Calculated properties

1. La4BaSi3O13 [No. 173]: r2SCAN rigidity modulus 53.7 GPa, Young's modulus 140 GPa, Poisson ratio (ν) 0.31, mass density 5.38 g/cm3, B 121 GPa, elastic anisotropy index Aᵁ 0.02
2. intermetallic TaW2Mo3 [No. 123]: r2SCAN rigidity modulus 129 GPa, Young's modulus 334 GPa, Poisson ratio (ν) 0.30, mass density 14.4 g/cm3, B 278 GPa, elastic anisotropy index Aᵁ 0.17
3. ThRuSi3 (thorium ruthenium silicide) [No. 107]: r2SCAN rigidity modulus 70.8 GPa, Young's modulus 181 GPa, Poisson ratio (ν) 0.28, mass density 7.83 g/cm3, B 137 GPa, elastic anisotropy index Aᵁ 0.05
4. MoMn2B4 (molybdenum manganese boride) [No. 71]: r2SCAN rigidity modulus 205 GPa, Young's modulus 488 GPa, Poisson ratio (ν) 0.19, mass density 6.92 g/cm3, B 259 GPa, elastic anisotropy index Aᵁ 0.05
5. MgCd2Te3 (magnesium cadmium telluride) [No. 9]: r2SCAN rigidity modulus 14 GPa, Young's modulus 37 GPa
6. intermetallic Ta2NbRh [No. 131]: r2SCAN rigidity modulus 110 GPa, Young's modulus 285 GPa, Poisson ratio (ν) 0.29, mass density 13.6 g/cm3, B 230 GPa, elastic anisotropy index Aᵁ 0.63
7. TiV3Al2C2 (titanium vanadium aluminum carbide) [No. 156]: r2SCAN rigidity modulus 136 GPa, Young's modulus 325 GPa, Poisson ratio (ν) 0.19, mass density 4.71 g/cm3, B 175 GPa, elastic anisotropy index Aᵁ 0.04
8. GeSi3C4 [I-42m]: r2SCAN rigidity modulus 192 GPa, Young's modulus 445 GPa
9. La4SiTe2S [P2/m]: r²SCAN+rVV10 rigidity modulus 35.9 GPa, Young's modulus 90.9 GPa, Poisson ratio (ν) 0.27, mass density 5.88 g/cm3, B 64.6 GPa, elastic anisotropy index Aᵁ 1.8
10. HgZnSe2 (mercury zinc selenide) [No. 115]: r²SCAN+rVV10 rigidity modulus 18.7 GPa, Young's modulus 50.9 GPa, Poisson ratio (ν) 0.36, mass density 6.90 g/cm3, B 60.0 GPa, elastic anisotropy index Aᵁ 0.88
11. intermetallic RhPt7 [No. 225]: r2SCAN rigidity modulus 77.6 GPa, Young's modulus 211 GPa, Poisson ratio (ν) 0.36, mass density 20.1 g/cm3, B 256 GPa, elastic anisotropy index Aᵁ 0.40
12. La3Ga2Al [P4/mmm]: r2SCAN rigidity modulus 31.1 GPa, Young's modulus 78.4 GPa, Poisson ratio (ν) 0.26, mass density 5.95 g/cm3, B 54.8 GPa, elastic anisotropy index Aᵁ 1.4
13. TiVS3 (titanium vanadium sulfide) [No. 148]: r2SCAN rigidity modulus 58.6 GPa, Young's modulus 145 GPa, Poisson ratio (ν) 0.24, mass density 3.66 g/cm3, B 91.2 GPa, elastic anisotropy index Aᵁ 0.43
14. HfGe (hafnium germanide) [No. 62]: r2SCAN rigidity modulus 73 GPa, Young's modulus 185 GPa
15. CaGeO3 perovskite [Pnma]: r2SCAN rigidity modulus 116 GPa, Young's modulus 292 GPa [measured: shear modulus 109 GPa (perovskite, isotropic aggregate value)]
16. intermetallic HfMnZn4 [No. 216]: r2SCAN rigidity modulus 60.8 GPa, Young's modulus 153 GPa, Poisson ratio (ν) 0.26, mass density 9.18 g/cm3, B 106 GPa, elastic anisotropy index Aᵁ 0.04